Simulation summary

RhCoKF6 in P312 / r2SCAN+U / number of 3p electrons per potassium atom in filled states 6.0 / potassium 3p band centre (filled states only, valence band top at zero) -11.41 eV / number of 3d electrons per cobalt atom in filled states 7.1 / cobalt 3d band centre (filled states only, valence band top at zero) -2.52 eV / number of 4d electrons per rhodium atom in filled states 7.1 / rhodium 4d band centre (filled states only, valence band top at zero) -1.75 eV
LiInMo2O8 in C2/c / r2SCAN / number of 5s electrons per indium atom in filled states 0.5 / indium 5s band centre (filled states only, valence band top at zero) -4.88 eV / number of 5p electrons per indium atom in filled states 0.7 / indium 5p band centre (filled states only, valence band top at zero) -3.38 eV / number of 4d electrons per molybdenum atom in filled states 3.3 / molybdenum 4d band centre (filled states only, valence band top at zero) -3.83 eV
AlMgSc6 in P4/mmm / r2SCAN / number of 3d electrons per scandium atom in filled states 1.9 / occupied Sc 3d band centre relative to EF -0.93 eV / number of 3p electrons per aluminum atom in filled states 2.9 / occupied Al 3p band centre relative to EF -1.78 eV
PdCuSbSe3 in P212121 / r2SCAN / number of 5p electrons per antimony atom in filled states 2.6 / number of 4p electrons per selenium atom in filled states 4.5 / selenium 4p band centre (filled states only, valence band top at zero) -3.44 eV
Ni9ZnO10 in P-1 / r2SCAN+U / number of 3d electrons per zinc atom in filled states 9.9 / zinc 3d band centre (filled states only, valence band top at zero) -4.83 eV / number of 3d electrons per nickel atom in filled states 8.2 / nickel 3d band centre (filled states only, valence band top at zero) -2.79 eV / number of 2p electrons per oxygen atom in filled states 5.3 / oxygen 2p band centre (filled states only, valence band top at zero) -3.33 eV
Zn3PdSc in Pm-3m / r2SCAN / number of 3d electrons per scandium atom in filled states 2.2 / occupied Sc 3d band centre relative to EF -1.68 eV / number of 4d electrons per palladium atom in filled states 9.5 / occupied Pd 4d band centre relative to EF -3.42 eV / number of 3d electrons per zinc atom in filled states 10 / occupied Zn 3d band centre relative to EF -7.23 eV
Sn3Au in I-42m / r2SCAN / number of 5d electrons per gold atom in filled states 9.6 / occupied Au 5d band centre relative to EF -5.16 eV / number of 5s electrons per tin atom in filled states 1.7 / occupied Sn 5s band centre relative to EF -6.72 eV / number of 5p electrons per tin atom in filled states 2.4 / occupied Sn 5p band centre relative to EF -3.41 eV
Cd2Br3Cl in Pm / r2SCAN+rVV10 / number of 4d electrons per cadmium atom in filled states 10 / cadmium 4d band centre (filled states only, valence band top at zero) -6.98 eV / number of 4p electrons per bromine atom in filled states 5.6 / bromine 4p band centre (filled states only, valence band top at zero) -1.41 eV / number of 3p electrons per chlorine atom in filled states 5.7 / chlorine 3p band centre (filled states only, valence band top at zero) -1.96 eV
Co2BaP2 in P3221 / r2SCAN / number of 5p electrons per barium atom in filled states 6.0 / barium 5p band centre (filled states only, valence band top at zero) -12.72 eV / number of 3d electrons per cobalt atom in filled states 8.0 / cobalt 3d band centre (filled states only, valence band top at zero) -1.71 eV / number of 3p electrons per phosphorus atom in filled states 4.0 / phosphorus 3p band centre (filled states only, valence band top at zero) -3.69 eV
C12H14Cr2N2O7 in P21 / r2SCAN+rVV10 / number of 2p electrons per nitrogen atom in filled states 3.1 / nitrogen 2p band centre (filled states only, valence band top at zero) -6.35 eV / number of 1s electrons per hydrogen atom in filled states 0.7 / hydrogen 1s band centre (filled states only, valence band top at zero) -5.44 eV / number of 3d electrons per chromium atom in filled states 3.9 / chromium 3d band centre (filled states only, valence band top at zero) -3.28 eV
Ga6Ag6Ca in Immm / r2SCAN / number of 4d electrons per silver atom in filled states 9.8 / occupied Ag 4d band centre relative to EF -5.38 eV / number of 4s electrons per gallium atom in filled states 1.2 / occupied Ga 4s band centre relative to EF -6.73 eV / number of 4p electrons per gallium atom in filled states 2.5 / occupied Ga 4p band centre relative to EF -3.97 eV
CuPdRhSb in F-43m / r2SCAN / number of 5s electrons per antimony atom in filled states 1.5 / occupied Sb 5s band centre relative to EF -11.00 eV / number of 5p electrons per antimony atom in filled states 3.3 / occupied Sb 5p band centre relative to EF -5.02 eV
PaAuCsS3 in Cmcm / r2SCAN+rVV10 / number of 5p electrons per cesium atom in filled states 6.0 / cesium 5p band centre (filled states only, valence band top at zero) -9.44 eV / number of 5d electrons per gold atom in filled states 9.5 / gold 5d band centre (filled states only, valence band top at zero) -4.87 eV / number of 6d electrons per protactinium atom in filled states 2.5 / number of 5f electrons per protactinium atom in filled states 1.9
C2H8CdN4O8Re2S2 in P21/c / r2SCAN+rVV10 / number of 2p electrons per oxygen atom in filled states 4.7 / oxygen 2p band centre (filled states only, valence band top at zero) -3.55 eV / number of 2p electrons per nitrogen atom in filled states 4.0 / nitrogen 2p band centre (filled states only, valence band top at zero) -5.78 eV / number of 1s electrons per hydrogen atom in filled states 0.5 / hydrogen 1s band centre (filled states only, valence band top at zero) -8.04 eV
C8H16Br4S4Sn in Cmcm / r2SCAN+rVV10 / number of 5s electrons per tin atom in filled states 1.2 / tin 5s band centre (filled states only, valence band top at zero) -7.88 eV / number of 5p electrons per tin atom in filled states 1.9 / number of 2p electrons per carbon atom in filled states 3.3 / number of 1s electrons per hydrogen atom in filled states 0.7 / hydrogen 1s band centre (filled states only, valence band top at zero) -5.70 eV
IrNi2 in C2/m / r2SCAN / number of 3d electrons per nickel atom in filled states 8.7 / occupied Ni 3d band centre relative to EF -2.26 eV / number of 5d electrons per iridium atom in filled states 8.0 / occupied Ir 5d band centre relative to EF -3.69 eV
C18H13NO in C2/c / r2SCAN+rVV10 / number of 2p electrons per carbon atom in filled states 2.7 / carbon 2p band centre (filled states only, valence band top at zero) -5.66 eV / number of 1s electrons per hydrogen atom in filled states 0.7 / hydrogen 1s band centre (filled states only, valence band top at zero) -6.74 eV / number of 2p electrons per oxygen atom in filled states 4.0 / oxygen 2p band centre (filled states only, valence band top at zero) -5.98 eV
BiSnSe in Cm / r2SCAN+rVV10 / number of 6s electrons per bismuth atom in filled states 1.8 / occupied Bi 6s band centre relative to EF -11.00 eV / number of 6p electrons per bismuth atom in filled states 3.0 / occupied Bi 6p band centre relative to EF -2.85 eV / number of 5s electrons per tin atom in filled states 1.8 / occupied Sn 5s band centre relative to EF -6.50 eV
Ag6Si2O7 in P21 / r2SCAN / number of 4d electrons per silver atom in filled states 9.8 / silver 4d band centre (filled states only, valence band top at zero) -2.73 eV / number of 3p electrons per silicon atom in filled states 0.9 / silicon 3p band centre (filled states only, valence band top at zero) -5.50 eV / number of 2p electrons per oxygen atom in filled states 5.1 / oxygen 2p band centre (filled states only, valence band top at zero) -4.06 eV
Sr4ZnIr3O12 in P-1 / r2SCAN / number of 3d electrons per zinc atom in filled states 9.9 / occupied Zn 3d band centre relative to EF -5.49 eV / number of 5d electrons per iridium atom in filled states 6.5 / occupied Ir 5d band centre relative to EF -4.28 eV / number of 2p electrons per oxygen atom in filled states 5.1 / occupied O 2p band centre relative to EF -3.80 eV
HfVZn4 in F-43m / r2SCAN / number of 5d electrons per hafnium atom in filled states 3.7 / occupied Hf 5d band centre relative to EF -2.43 eV / number of 3d electrons per vanadium atom in filled states 4.1 / occupied V 3d band centre relative to EF -1.58 eV / number of 3d electrons per zinc atom in filled states 9.9 / occupied Zn 3d band centre relative to EF -7.79 eV
RbPuSiS4 in P-1 / r2SCAN+rVV10 / number of 4p electrons per rubidium atom in filled states 6.0 / rubidium 4p band centre (filled states only, valence band top at zero) -10.94 eV / number of 6d electrons per plutonium atom in filled states 1.9 / number of 5f electrons per plutonium atom in filled states 5.3 / plutonium 5f band centre (filled states only, valence band top at zero) -0.64 eV / number of 3p electrons per silicon atom in filled states 2.2
NpCa3N4 in I4/mmm / r2SCAN / number of 6d electrons per neptunium atom in filled states 2.1 / neptunium 6d band centre (filled states only, valence band top at zero) -2.47 eV / number of 5f electrons per neptunium atom in filled states 3.9 / neptunium 5f band centre (filled states only, valence band top at zero) -0.94 eV / number of 2p electrons per nitrogen atom in filled states 4.3 / nitrogen 2p band centre (filled states only, valence band top at zero) -1.60 eV
InPd9Zr2 in I4mm / r2SCAN / number of 5p electrons per indium atom in filled states 2.0 / occupied In 5p band centre relative to EF -3.67 eV
Ga2Au2Ni3 in R-3m / r2SCAN / number of 3d electrons per nickel atom in filled states 8.9 / occupied Ni 3d band centre relative to EF -1.71 eV / number of 5d electrons per gold atom in filled states 9.6 / occupied Au 5d band centre relative to EF -4.74 eV / number of 4s electrons per gallium atom in filled states 1.3 / occupied Ga 4s band centre relative to EF -7.27 eV
SnCeRb2S4 in P2/m / r2SCAN+rVV10 / number of 4p electrons per rubidium atom in filled states 6.0 / rubidium 4p band centre (filled states only, valence band top at zero) -11.22 eV / number of 5d electrons per cerium atom in filled states 2.1 / number of 4f electrons per cerium atom in filled states 1.0 / cerium 4f band centre (filled states only, valence band top at zero) -1.38 eV / number of 5s electrons per tin atom in filled states 1.8
Sn6Ir4La in I-42m / r2SCAN / number of 5d electrons per lanthanum atom in filled states 2.1 / occupied La 5d band centre relative to EF -3.50 eV / number of 4f electrons per lanthanum atom in filled states 0.2 / occupied La 4f band centre relative to EF -2.33 eV / number of 5d electrons per iridium atom in filled states 8.2 / occupied Ir 5d band centre relative to EF -3.49 eV
Zn7Ni2Ca3 in R-3m / r2SCAN / number of 3d electrons per nickel atom in filled states 9.1 / occupied Ni 3d band centre relative to EF -1.60 eV / number of 3d electrons per zinc atom in filled states 10 / occupied Zn 3d band centre relative to EF -7.44 eV
Ba12MgAu5 in Immm / r2SCAN / number of 5p electrons per barium atom in filled states 6.0 / occupied Ba 5p band centre relative to EF -14.51 eV / number of 5d electrons per gold atom in filled states 9.8 / occupied Au 5d band centre relative to EF -4.58 eV
IrCoRbCl6 in C2 / r2SCAN+U+rVV10 / number of 4p electrons per rubidium atom in filled states 6.0 / rubidium 4p band centre (filled states only, valence band top at zero) -10.05 eV / number of 3d electrons per cobalt atom in filled states 7.2 / cobalt 3d band centre (filled states only, valence band top at zero) -3.76 eV / number of 5d electrons per iridium atom in filled states 7.4 / iridium 5d band centre (filled states only, valence band top at zero) -2.14 eV
TaK2F7 in P21/c / r2SCAN / number of 3p electrons per potassium atom in filled states 6.0 / potassium 3p band centre (filled states only, valence band top at zero) -8.95 eV / number of 5d electrons per tantalum atom in filled states 2.0 / tantalum 5d band centre (filled states only, valence band top at zero) -3.29 eV / number of 2p electrons per fluorine atom in filled states 5.6 / fluorine 2p band centre (filled states only, valence band top at zero) -1.60 eV
NiInGe in F-43m / r2SCAN / number of 4s electrons per germanium atom in filled states 1.4 / occupied Ge 4s band centre relative to EF -8.53 eV / number of 4p electrons per germanium atom in filled states 2.8 / occupied Ge 4p band centre relative to EF -3.53 eV